First-principles data

gunningite (ZnSO4·H2O) was studied in hybrid DFT (HSE06), where its calculated band gap equals 6.71 eV.